DFT results

tetragonal SnCuPd2 (space group P4/mmm); PBEsol; stiffness matrix element C13: 143.1 GPa; stiffness matrix element C33: 221.3 GPa; stiffness matrix element C44: 64.88 GPa; ν_VRH: 0.353; vL (polycrystal): 4.680 km/s; vt (polycrystal): 2.228 km/s
tetragonal AuCs5I4 (space group I4/mmm); PBEsol; stiffness matrix element C13: 2.42 GPa; stiffness matrix element C33: 24.62 GPa; stiffness matrix element C44: 2.14 GPa; ν_VRH: 0.305; vL (polycrystal): 1.937 km/s; vt (polycrystal): 1.026 km/s
trigonal Ca3SeTe2 (space group P-3m1); PBEsol; stiffness matrix element C13: 29.96 GPa; stiffness matrix element C33: 72.07 GPa; stiffness matrix element C44: 35.74 GPa; ν_VRH: 0.236; vL (polycrystal): 4.340 km/s; vt (polycrystal): 2.550 km/s
rhombohedral ordered In0.4Ga0.4Al0.2N (space group R3m); PBEsol; stiffness matrix element C13: 88.38 GPa; stiffness matrix element C33: 342.8 GPa; stiffness matrix element C44: 63.26 GPa; ν_VRH: 0.296; empirical Vickers hardness estimate: 11.59 GPa; vL (polycrystal): 6.614 km/s
tetragonal CaPb4Te5 (space group I4/mmm); PBEsol; stiffness matrix element C13: 6.60 GPa; stiffness matrix element C33: 118.6 GPa; stiffness matrix element C44: 13.79 GPa; ν_VRH: 0.255; vL (polycrystal): 3.219 km/s; vt (polycrystal): 1.846 km/s
tetragonal NiRu4Nb3 (space group I4/mmm); PBEsol; stiffness matrix element C13: 198.3 GPa; stiffness matrix element C33: 353.6 GPa; stiffness matrix element C44: 102.8 GPa; highest spin moment of any atom: 0.213 μB; ν_VRH: 0.344; vL (polycrystal): 5.954 km/s
TiIrRhIn (space group I-4m2); PBEsol; stiffness matrix element C13: 176.6 GPa; stiffness matrix element C33: 315.1 GPa; stiffness matrix element C44: 106.8 GPa; orientationally averaged unscreened plasma frequency: 4.655 eV; Drude ħω_p (c-axis component): 7.497 eV; orientation-averaged ρλ product: 14.99 10⁻¹⁶ Ω m²
tetragonal ordered Fe3Sn0.5Si0.5 (space group P4/mmm); PBEsol; stiffness matrix element C13: 186.2 GPa; stiffness matrix element C33: 211.1 GPa; stiffness matrix element C44: 142.8 GPa; highest spin moment of any atom: 2.657 μB; ν_VRH: 0.333; vL (polycrystal): 5.984 km/s